Computed values

[DFT-r2SCAN] Mg2GaO2(BO3) (space group Pbam), at 600 K: lattice thermal conductivity (a) = 4.2 W/(m K), lattice thermal conductivity (b) = 4.2 W/(m K), lattice thermal conductivity (c) = 9.2 W/(m K)
[DFT-r2SCAN] monoclinic CaRhGe2 (space group C2/m), neutral V_Ge defect (site 3 of 3), 32 atoms per supercell, pure elements as reference: formation energy = 1.6 eV
[r2SCAN+rVV10] NdZn(110)/InP(110) junction (remark: this method failed a lab check: work of separation): work of separation = 1.81 J/m²
[DFT-PBEsol] InGeSb (space group R3m): density of states within about 0.2 eV of the Fermi level = 0.403 states/eV per atom, mean Fermi velocity = 8.932 10⁵ m/s
[DFT-r2SCAN] Cu3SbS3 (space group P212121): magnetic moment = 0.0 μB per atom
[DFT-PBEsol] TaWMo2C4 (space group P3m1), (11-20) surface, 5.8 Å film: surface energy = 3.6 J/m²
[r2SCAN+rVV10 with HSE06 band edges] tetragonal ordered Mg0.5Zn0.5Se (space group P-4m2), Zn_Mg defect, growth conditions giving the lowest defect formation energy: formation energy with Fermi level at valence band top (charge +2) = 0.53 eV, formation energy with Fermi level at valence band top (charge +1) = 0.30 eV, formation energy with Fermi level at valence band top (charge 0) = -0.04 eV
[DFT-r2SCAN] tetragonal LaCoAuGe2 (space group I-4m2): bulk modulus = 103 GPa
[r2SCAN+rVV10] monoclinic Tl2MnNp2Se6 (space group C2/m): energy above hull = 52 meV/atom, cohesive energy = 4.26 eV/atom, density = 7.16 g/cm³, formation energy with spin-orbit coupling = -1.117 eV/atom
[r2SCAN+rVV10] monoclinic C12H8F2N2 (space group P21/c): energy above hull = 386 meV/atom, cohesive energy = 5.20 eV/atom, density = 1.58 g/cm³
[r2SCAN+U] triclinic Eu2AmMoO6 (space group P-1): sizes of spin moments (with spin-orbit coupling, Eu) = 6.42 μB, sizes of spin moments (with spin-orbit coupling, Am) = 4.89 μB, sizes of spin moments (with spin-orbit coupling, Mo) = 1.21 μB, net spin moment (with spin-orbit coupling) = 20.78 μB per formula unit
[r2SCAN+rVV10] hexagonal KMo3Te3 (space group P63/m): formation energy = -0.6 eV per atom
[DFT-r2SCAN] Nb4Mn6CoSi (space group P-3m1): volume = 14 Å³ per atom
[DFT-r2SCAN] monoclinic Li2Cu2TeO6 (space group C2/m), (110) surface plane, O-terminated, with Cu beneath, from the bulk band edges: surface electron affinity = 4.5 eV
[r2SCAN with HSE06 band edges] trigonal RbNaZn2P2 (space group P-3m1), V_Na defect: transition level above valence band (0/-1) = 0.04 eV, transition level below conduction band (0/-1) = 1.57 eV
[DFT-r2SCAN] tetragonal NbPd12Zn3 (space group P4/mmm): mean Bader basin volume (Nb) = 12.4 Å³, mean Bader basin volume (Pd) = 15.8 Å³, mean Bader basin volume (Zn) = 11.4 Å³